DFT results

AgInSiSe4 [I-4], at 600 K by r2SCAN+rVV10 -> lattice thermal conductivity κ_L in the a direction 1.0 W/m·K, lattice thermal conductivity along the b axis 1.0 W/m·K, κ_L,c 0.89 W/m·K
strontium actinium protactinium phosphide (Sr2AcPaP4) [P2/m] by r2SCAN+rVV10 -> 6d-projected electron count per Ac site in the occupied bands 2.0, 5f-projected electron count per Ac site in the occupied bands 0.4, band center ε_5f − E_VBM of occupied Ac states -2.48 eV, 6d-projected electron count per Pa site in the occupied bands 2.9, 5f-projected electron count per Pa site in the occupied bands 1.6, band center ε_5f − E_VBM of occupied Pa states -1.03 eV
Ti4ON3 [Pm-3m] by r2SCAN -> unscreened free-electron (Drude) plasma energy 7.65 eV, first (lowest) plasmon energy 3.18 eV, width of the transparency window above the plasmon 0.00 eV, plasmonic figure of merit −ε′/ε″ at 633 nm 3.6, solar energy absorption of an opaque layer 18 %, VLT (10 nm film) 60 %
GaAl2N3 [Cm], (101) surface by HSE06, as a correction to r2SCAN+rVV10 -> surface ionization energy (HSE06) 6.57 eV, electron affinity χ of the lowest-energy surface calculated with HSE06 1.85 eV
SbTe [P-3m1], Mn substituting for Sb (site 1 of 3), 1 in 18 by rVV10 (remark: doubtful: the moment doesn't fit the electron count, so bands are partly filled on this k-mesh) -> total spin moment per cell 4.222 μ_B, largest on-site spin moment 4.015 μ_B
Th4Co5AlSi14 [I4] by r2SCAN -> magnetic moment per atom 0.00 μB/atom
BaCa2MgSi2O8 [P-3], Al-on-Si substitution, defect formation energy minimized over growth conditions by r2SCAN with HSE06 band edges -> formation energy (charge +2, Fermi level at VBM) 1.93 eV, formation energy (charge +1, Fermi level at VBM) 1.76 eV, formation energy (charge 0, Fermi level at VBM) 1.83 eV, formation energy (charge -1, Fermi level at VBM) 3.20 eV
silver gold fluoride (AgAuF5) [P-1] by r2SCAN -> single-crystal elastic constant C24 1.3 GPa, single-crystal elastic constant C25 -1.4 GPa, single-crystal elastic constant C26 3.0 GPa, single-crystal elastic constant C34 2.5 GPa, single-crystal elastic constant C35 -12.6 GPa, single-crystal elastic constant C36 -0.7 GPa
titanium tin oxide (TiSn7O16) [Immm] by HSE06 -> calculated VBM–CBM gap 3.39 eV
Rb3IO4 [Imm2] by r2SCAN -> ΔE_f -1.21 eV/atom
AgMg2GaS4 [I-42m], Si on Ga's site, in the growth that favours it most by r2SCAN with HSE06 band edges -> formation energy (charge +1, Fermi level at VBM) -0.98 eV, formation energy (charge -1, Fermi level at VBM) 5.17 eV
MgZnO2 [P4/nmm] by PBEsol -> atomic volume 9.5 Å³ per atom
NbFe2B4 [Immm] by r2SCAN -> V_zz at the Nb nucleus -4.92 ×10²¹ V/m², niobium electric field gradient (EFG) asymmetry parameter 0.75, abs(C_Q) for Nb 38.1 MHz, frequency of the uppermost Nb NQR line 6.04 MHz, V_zz at the Fe nucleus -5.72 ×10²¹ V/m², iron electric field gradient (EFG) asymmetry parameter 0.54
BaGeTeO6 [P-6c2] by r2SCAN -> root-mean-square displacement of Ba along one axis at 298 K 0.085 Å, root-mean-square displacement of Ge along one axis at 298 K 0.070 Å, root-mean-square displacement of Te along one axis at 298 K 0.066 Å, root-mean-square displacement of O along one axis at 298 K 0.088 Å
yttrium bismuth oxide (YBiO3) [Pnma], electrons by HSE06 + SOC -> 600 K Seebeck coefficient when doped to 1e+18 carriers per cubic centimeter -745 μV/K, 600 K Seebeck coefficient when doped to 1e+19 carriers per cubic centimeter -547 μV/K, 600 K Seebeck coefficient when doped to 1e+20 carriers per cubic centimeter -349 μV/K, 600 K Seebeck coefficient when doped to 1e+21 carriers per cubic centimeter -156 μV/K
sodium titanium cobalt oxide (Na3TiCo2O6) [C2/m] by PBEsol (remark: doubtful) -> ΔE_f -1.77 eV/atom
Cs2As2O5 [P1] by r2SCAN + SOC -> valence-band spin splitting 0.00 meV, conduction-electron spin splitting 0.00 meV
Ti5TaPt2 [P-4m2] by r2SCAN -> ρ × λ (worst axis) 16.3 ×10⁻¹⁶ Ω m²
platinum indium arsenide (Pt8In2As) [P4/mmm] by r2SCAN -> rigidity modulus 67.3 GPa, tensile modulus 183 GPa, Poisson's ratio σ 0.36, D_calc 17.2 g/cm^3, hydrostatic bulk modulus 213 GPa, A_U 0.35
intermetallic Sc3PdCu8 [P3m1] by r2SCAN -> optical absorption per unit volume of a small spherical particle in water between 400 and 700 nm 20 μm²/μm³, optical absorption per unit volume of a small spherical particle in water between 700 and 1350 nm 5.4 μm²/μm³
intermetallic ScZn2GaAl [Imm2] by PET-OMat-S (machine-learned potential) -> VRH shear modulus G 40.17 GPa, Young's modulus (Voigt–Reuss–Hill average) 103.2 GPa, Poisson's ratio (Voigt–Reuss–Hill average) 0.284, longitudinal acoustic velocity (polycrystalline average) 5.066 km/s, polycrystalline transverse sound velocity 2.782 km/s, elastic-constant Debye temperature T_D 356.1 K
bismuth iron palladium oxide (Bi2FePdO6) [P2_1/c] by r2SCAN+U shifted to the HSE06 gap -> long-wavelength index of refraction 2.88, electronic contribution to the dielectric constant 8.28, real part of the complex refractive index at 589 nm 3.36, birefringence in the long-wavelength limit 0.126, birefringence Δn at 589 nm 0.393, threshold energy for direct absorption of 1 per micrometer 1.82 eV
strontium lead fluoride (SrPb2F6) [Immm] by PBEsol (remark: doubtful) -> hole effective mass (harmonic mean over directions) 2.920 mₑ
SnAs4Se7 [P-3m1], holes by r2SCAN + SOC (remark: The undoped crystal's own electrons and holes change the coefficient by 10 μV/K or more up to 10¹⁸ per cm³ at 300 K, up to 10¹⁹ at 600 K and up to 10²⁰ at 900 K, and the second set's often at heavier doping and lower temperature too. Those values, of which some even have their sign reversed, hang on the gap, and on giving electrons and holes the same relaxation time. r2SCAN usually makes a gap too narrow. HSE06 gives these bands a gap of 0.42 eV) -> 600 K Seebeck coefficient when doped to 1e+19 carriers per cubic centimeter 279 μV/K, 600 K Seebeck coefficient when doped to 1e+20 carriers per cubic centimeter 245 μV/K, 600 K Seebeck coefficient when doped to 1e+21 carriers per cubic centimeter 81 μV/K